* monolayer α-In2Se3 (tetrahedral In down) on an Au(110) electrode: r²SCAN+rVV10 unrelaxed W_sep 0.634 J m-2, sheet-to-surface distance 2.492 angstrom, contact work function 4.996 eV, shift of the vacuum level caused by the 2D overlayer 0.660 eV
* O6Rb2SrTe2 (R-3m): r²SCAN+SOC r2SCAN+SOC band gap 3.99 eV
* double perovskite O6SbSr2Y, 300 K: r²SCAN phonon thermal conductivity 3.3 W/(m·K), κ_lat without phonon-isotope scattering 3.3 W/(m·K), lattice thermal conductivity at a grain size of 100 nm 2.4 W/(m·K), lattice thermal diffusivity 1.4 mm²/s, isochoric heat capacity per unit volume 2.38 MJ/(m³ K), heat-capacity-weighted anharmonic linewidth (% of frequency) 2.5
* Ge3Se2Te (P3m1): r²SCAN+rVV10 elastic stiffness constant C11 106 GPa, elastic stiffness constant C12 26.0 GPa, elastic stiffness constant C13 24.7 GPa, elastic stiffness constant C33 39.0 GPa, elastic stiffness constant C44 34.6 GPa, elastic stiffness constant C14 22.2 GPa
* CaSe2Y (P6_3/mmc): WC electronic density of states near the Fermi level (within about 0.2 eV) 0.378 states/eV per atom
* C5HfTi3W (R3m): MS2 (remark: doubtful: it includes the strain energy of another functional's geometry) formation enthalpy -0.7 eV atom⁻¹
* CaAl2S4 (R-3m): rVV10 single-crystal elastic constant C13 18.89 GPa, single-crystal elastic constant C33 54.58 GPa, single-crystal elastic constant C44 13.44 GPa, Poisson's ratio νH in the Hill approximation 0.286
* Y4Ni11In20 (C2/m): r²SCAN ρ 8.31 g/cm^3, E_hull (compound itself excluded from the hull) 11 meV per atom, crystal binding energy relative to isolated atoms 3.66 eV atom⁻¹, DOS at the Fermi level 0.38 per eV per atom
* CClLaN2 (P2_1/m), Cl vacancy (V_{Cl}): r²SCAN with HSE06 band edges no-phonon line energy for hole trapping by the defect in charge state 0 3.67 eV, Franck-Condon shift dFC for capture of a hole by a center of charge 0 0.69 eV, mean phonon energy of the q → q + 1 hole-capture transition with q = 0 39 meV, S (Huang–Rhys, lower bound) for h⁺ capture at q = 0 17.8, classical barrier for nonradiative hole capture in charge state 0 3.20 eV, luminescence band maximum for radiative capture of a hole by the defect with charge 0 2.98 eV
* Br10CoEr6 (P-1): r²SCAN+rVV10 centroid of the phonon DOS 113 cm^-1, equivalent Debye temperature for the first phonon frequency moment 217 K, largest phonon DOS gap 70 cm^-1, zero-point energy (ZPE) 21.1 meV per atom, specific heat cv at 298 K 0.221 J g⁻¹ K⁻¹
* CsLiNpO3 (Cmcm): r²SCAN energy above the convex hull 0.0 meV per atom, crystal binding energy relative to isolated atoms 5.22 eV atom⁻¹, ρ 6.74 g/cm^3, formation energy with SOC -2.696 eV atom⁻¹
* Cd2TeSe (P-4m2), neutral Te vacancy, Te-rich: r²SCAN+rVV10 formation energy of the unrelaxed defect 3.32 eV, total magnetic moment change ΔM 0.0 Bohr magnetons